Simulation summary

formula; space group; theory; cell volume V [Å³]; number of atoms in the cell
Al5GaP4As2; Cm; LDA; 497.2; 24
Ni9PtFeMn; P4mm; PBE; 139.2; 12